Computed values

1. bixbyite Sc2O3, interstitial copper (Cu_i) diffusion, 1+ charge state: r²SCAN (remark: this method missed its lab check) migration barrier (in all three dimensions) 0.15 eV